ordered Ga0.5Al0.5P0.5Sb0.5 (space group Pmc2_1), at the lattice parameters of GaAlAsSb by HSE06 hybrid DFT → wavenumber of the lowest-lying optical phonon at the Brillouin zone centre (negative if imaginary) 62.51 cm-1
YAgF4 (space group I4_1/amd) by r2SCAN meta-GGA → pressure coefficient of the band gap dE_g/dP -0.5 meV/GPa, computed bandgap volume deformation potential αV 0.05 eV, computed rate of change of the minimum vertical gap with the natural logarithm of volume 0.05 eV, K 92.0 GPa
NaIBr6 (space group R-3) by PBEsol+SOC → computed Eg^dir 1.410 eV
ordered Sn0.5Si0.5F3 (space group C2/c) by r2SCAN meta-GGA → 46 component of the elastic stiffness tensor in Voigt notation 11.8 GPa
ordered Ti2Ge0.5Si0.5C (space group P-6m2) by r2SCAN meta-GGA → G 121 GPa, Young modulus 294 GPa, Poisson's ratio σ 0.21, density ρ 5.02 g/cm³, K 170 GPa, universal elastic anisotropy index 0.07
La3MgAlS7 (space group P63) by HSE06 hybrid DFT → high-frequency dielectric constant ε∞ 5.74, optical index n 2.40, refractive index anisotropy (Δn) 0.027, sub-bandgap reflectance 0.169, electronic polarizability αe 40.7 Å³ per formula unit
KCaSiO3(OH) (space group P2_1) by HSE06 hybrid DFT → computed band gap 6.12 eV
ordered GeTe0.75Se0.25 (space group R3m), free holes by HSE06 + SOC → maximum power factor divided by relaxation time at 300 K 20 ×10¹⁰ W/(m K² s), maximum power factor divided by relaxation time at 600 K 54 ×10¹⁰ W/(m K² s), maximum power factor divided by relaxation time at 900 K 86 ×10¹⁰ W/(m K² s)
Ge3C (space group P-3m1) by PET-OMAD-S (machine-learned potential) → wavenumber of the lowest-lying optical phonon at the Brillouin zone centre (negative if imaginary) 57.74 cm-1
C6H11NO2 (space group P-1), uniaxial [010] strain of +1.5% by HSE06+BSE (remark: doubtful: a label or description may not fit the structure that was computed) → EB of the lowest-lying direct exciton 3.242 eV
D019 YMg3 (space group P6_3/mmc) by r2SCAN meta-GGA → Bader partial charge averaged over Y sites 1.03 e, Bader partial charge averaged over Mg sites -0.34 e
CsK2Cu3As2 (space group R-3m), at a pressure of 8 GPa by DFT (PBEsol) → V/N 20.8 Å^3/atom
CsTmSiS4(0 0 1) slab (space group P2_12_12_1), Cs termination above S, from the bulk band edges by r²SCAN+rVV10 (remark: 4f levels left out) → E_vac − E_VBM 3.86 eV
AsTe (space group Fm-3m) by r²SCAN+rVV10 → C_abs/V of a small sphere in water (400–700 nm) 2.6 μm²/μm³, C_abs/V of a small sphere in water (700–1350 nm) 0.37 μm²/μm³
Sc4FeRh3 (space group Im-3m) by r2SCAN meta-GGA → density ρ 6.82 g/cm³, decomposition energy (negative if stable) 80 meV/atom, E_coh per atom 5.40 eV/atom, total density of states (TDOS) at EF 0.41 per eV per atom
Cs2Hg3S4 (space group Ibam) by r²SCAN+rVV10 → 11 component of the elastic stiffness tensor in Voigt notation 41.5 GPa, 12 component of the elastic stiffness tensor in Voigt notation 22.6 GPa, 13 component of the elastic stiffness tensor in Voigt notation 18.4 GPa, 22 component of the elastic stiffness tensor in Voigt notation 43.3 GPa, 23 component of the elastic stiffness tensor in Voigt notation 20.6 GPa, 33 component of the elastic stiffness tensor in Voigt notation 43.5 GPa
MnInCrS4 (space group Imma) by r2SCAN meta-GGA → Vzz(Mn) 1.13 ×10²¹ V/m², Mn quadrupolar asymmetry parameter ηQ 0.28, Mn quadrupolar coupling constant CQ (absolute value) 9.02 MHz, maximum manganese nuclear quadrupole resonance (NQR) frequency 2.66 MHz, Vzz(In) 2.68 ×10²¹ V/m², In quadrupolar asymmetry parameter ηQ 0.59
ZrNiBi(1 1 0) slab (space group F-43m), ZrNiBi termination above ZrNiBi by r2SCAN meta-GGA → electron work function 4.06 eV
Zr2NiPdAg2In2 (space group P-4m2) by r2SCAN meta-GGA → E_f -0.36 eV/atom
Mo4GaGeC2 (space group P-6m2) by r2SCAN meta-GGA → reflectivity for light of wavelength 450 nm 48 %, reflectivity for light of wavelength 550 nm 53 %, reflectivity for light of wavelength 633 nm 60 %, reflectivity for light of wavelength 650 nm 60 %
TaNiRhCu (space group I-4m2) by r2SCAN meta-GGA → (ρλ)_max (worst transport axis) 15.0 ×10⁻¹⁶ Ω m²
Sr3BiRhO6 (space group R-3c) by r2SCAN meta-GGA → ΔE(VB1–VB2) 0.22 eV
Y5TaWO12(0 1 -1) slab (space group P-1) by r2SCAN meta-GGA → surface energy γ 1.05 J/m^2
CaMg(AsO4)F (space group C2/c), Al on Mg's site, in the growth that favours it most by r²SCAN with HSE06 band edges → defect formation energy at the valence band maximum (q = +1) -3.32 eV, defect formation energy at the valence band maximum (q = -1) 6.88 eV